Formula, Space group, Method, Result
La2UO6, "Immm, No. 71", DFT (r2SCAN), average volume of lanthanum atoms by Bader partitioning 17.6 Å³; average volume of uranium atoms by Bader partitioning 14.1 Å³; average volume of oxygen atoms by Bader partitioning 13.0 Å³
ordered NbW1.5Mo1.5, "Immm, No. 71", DFT (r2SCAN), average volume of niobium atoms by Bader partitioning 14.3 Å³; average volume of tungsten atoms by Bader partitioning 17.8 Å³; average volume of molybdenum atoms by Bader partitioning 16.1 Å³
Nb5Se4, I4/m, DFT (r2SCAN), average volume of niobium atoms by Bader partitioning 15.2 Å³; average volume of selenium atoms by Bader partitioning 23.6 Å³
TlPaWO6, Imma, DFT (r2SCAN), average volume of thallium atoms by Bader partitioning 36.6 Å³; average volume of protactinium atoms by Bader partitioning 15.9 Å³; average volume of tungsten atoms by Bader partitioning 8.6 Å³; average volume of oxygen atoms by Bader partitioning 16.0 Å³
PtSi3P2, P1, DFT (r2SCAN), average volume of platinum atoms by Bader partitioning 23.0 Å³; average volume of silicon atoms by Bader partitioning 11.6 Å³; average volume of phosphorus atoms by Bader partitioning 22.5 Å³